Ag3CuIn2 (Pm); LDA; unit cell volume 102.1 Å³; number of atoms in the cell 6
Cu16Zn7MnSn8S32 (I-4); r2SCAN; unit cell volume 2545 Å³; number of atoms in the cell 128
TlLa5SeS3 (Cm); PBEsol; unit cell volume 536.9 Å³; number of formula units Z 2; volume per atom 26.84 Å³
Ru2YAsP (Fmm2); r2SCAN; volume of the unit cell 330.2 Å³; number of formula units Z 4